Computed values

* Cr3Si-type HgTi<sub>3</sub>: PET-OMAD-S (machine-learned potential) lowest optical phonon at the zone centre (negative if imaginary) 93.58 cm⁻¹, mean linear thermal expansion coefficient at 300 K 9.998 10⁻⁶/K, mean Grüneisen parameter at 300 K 1.600, heat capacity at constant pressure at 300 K 95.08 J/(mol K), entropy at 298.15 K 126.56 J/(mol K)